First-principles data

V [Im-3m]; PBEsol; unit-cell volume 25.92 Å³; number of atoms in the cell 2
Ga3AlAsP3 [Pmm2]; HISS+SOC; volume of the unit cell 165.2 Å³; number of formula units Z 1
Nb2W5 [R-3m]; rev-vdW-DF2; conventional cell volume (hexagonal axes, 21 atoms) 345.7 Å³; volume per atom 16.46 Å³
B6N3AsP2 [P31m]; PET-OMat-S (machine-learned potential); unit cell volume (Z = 1) 109.7 Å³
LiSrCuClF5 [P1]; HISS; conventional cell volume 129.5 Å³; number of atoms in the cell 9
Cu2MgIn2Se5 [Cm]; MACE-MPA-0+D3(BJ) (machine-learned potential); volume of the unit cell 493.3 Å³; number of formula units Z 2
Ba3HfTi2O9 [P-3m1]; PBEsol; unit-cell volume (15 atoms) 196.1 Å³
AlAg [P3m1]; PBE; unit cell volume (4 atoms) 68.39 Å³; volume per atom 17.10 Å³